r2SCAN+rVV10 run on C12H8N4O in Fdd2 finished: electric field gradient V_zz at O = 19.6 ×10²¹ V/m², η of the EFG at O = 0.43, abs(C_Q) for O = 12.2 MHz, highest-frequency O NQR line = 3.53 MHz
r2SCAN run on MnCu5 in Amm2 (remark: not the ground state) finished: magnetic moment per atom = 0.70 μ_B/atom
PBEsol+DMFT run on TiNbFe4 in F-43m, Os substituting for Fe, 1 in 16 finished: largest lasting magnetic moment of any d shell in the paramagnetic regime = 0.857 μ_B, highest instantaneous on-site magnetic moment of the d electrons = 2.016 μ_B
r2SCAN run on BaAl11 intermetallic in I41/amd finished: DOS at the Fermi level = 0.44 per eV per atom